When SrSc2Ir9 (R-3m) is calculated with r²SCAN, the unit-cell volume (hexagonal axes) is 615.6 Å³ and the number of atoms in the cell is 36.